Computed values

r²SCAN+rVV10 with HSE06 band edges predicts that interstitial Rb in RbSbS2 in P-1 (in the growth that favours it most) (remark: further charges may be stable) has a formation energy with Fermi level at valence band top (charge +1) of 0.90 eV.

r²SCAN gives Au2TiSn in P4/mmm, #123 a resistivity times mean free path along worst axis of 37.1 ×10⁻¹⁶ Ω m².

r²SCAN predicts that CaPt2Ge2 in P4/nmm, #129 has a width of hyperbolic range of 0.00 eV and a mean interband ε2 from 800 to 2500 nm of 40.

HSE gives CaMnTi(PO4)3 in Cc, #9 a sizes of the largest moments within atomic spheres (Mn) of 3.27 μB.

r²SCAN gives migration of the tin interstitial in diamond-cubic Si in Fd-3m, #227 (neutral) (remark: In r2SCAN a form with the displaced host atom further from the guest, or the host further rearranged, lies up to 0.1 eV below the lowest compact form) a migration barrier (in all three dimensions) of 0.73 eV.

r²SCAN+rVV10 gives I-4 Ni3P(110) on Fm-3m CoSi2(110) a work of separation of 3.09 J/m², a shortest distance across of 2.16 Å and a contact potential of -0.14 eV.

r²SCAN predicts that Cu2BeGeSe4 in I-42m has a volume of 20 Å³ per atom.

r²SCAN gives LiSr4B3N6 in Im-3m, #229 a field gradient's asymmetry (B) of 0.00, a quadrupole coupling size (B) of 3.40 MHz, a highest NQR line (B) of 1.70 MHz, a field gradient Vzz (N) of -0.59 ×10²¹ V/m², a field gradient's asymmetry (N) of 0.00 and a quadrupole coupling size (N) of 0.289 MHz.

r²SCAN+rVV10 predicts that the molybdenum(100)/ML palladium diselenide junction (remark: the sheet didn't stay whole) has a unrelaxed work of separation of 5.27 J/m², a spacing of 1.59 Å, a work function of the contact of 3.89 eV and a change of vacuum level on adding the sheet of 1.18 eV.

r²SCAN gives NaAg2F4 in I41/amd a field gradient Vzz (Na) of 1.75 ×10²¹ V/m², a field gradient's asymmetry (Na) of 0.00, a quadrupole coupling size (Na) of 4.40 MHz, a highest NQR line (Na) of 2.20 MHz, a field gradient Vzz (Ag) of 7.65 ×10²¹ V/m² and a field gradient's asymmetry (Ag) of 0.32.

TM gives AlBP2 in P3m1, #156 a volume of 16 Å³ per atom.

r²SCAN gives Ti2TaC3 in Immm a bulk modulus of 289 GPa.